DFT results

compound  space group  functional  crystal density [g/cm³]  formation energy with respect to competing phases [meV/atom]  E_coh per atom [eV per atom]  DOS at E_F [per eV per atom]
Pt3Ni2La  P6/mmm  DFT-r2SCAN  13.84  -15  5.76  0.76